First-principles data

Calculations on orthorhombic TaNbP2O10 in Amm2 with SevenNet-0 (machine-learned potential) yield a cell volume V (28 atoms) of 394.5 Å³. With vdW-DF-cx, we obtain for trigonal Mo2CoNi2Si4 in P3m1 a unit cell volume of 124.7 Å³ and a number of formula units Z of 1. With DFT-LDA, we obtain for NiAg3 in I4/mmm a cell volume of 116.2 Å³ and a number of atoms in the cell of 8. With r2SCAN+U, we obtain for CsSr2Cr2F11 in I4/mmm a unit cell volume (32 atoms) of 506.2 Å³. With r2SCAN+rVV10, we obtain for rhombohedral CaY2Ge2Te2 in R-3m a unit cell volume (hexagonal axes) of 557.6 Å³ and a number of formula units Z of 3. Calculations on triclinic HfTiV2O8 in P1 with DFT (PBEsol) yield a unit cell volume (12 atoms) of 127.3 Å³. With r2SCAN meta-GGA, we obtain for tetragonal CuFeCrS4 in P4122 a conventional cell volume of 459.5 Å³ and a number of formula units Z of 4. Calculations on hexagonal Sc2InC in P63/mmc with r2SCAN meta-GGA yield a unit cell volume of 148.5 Å³ and a number of formula units Z of 2.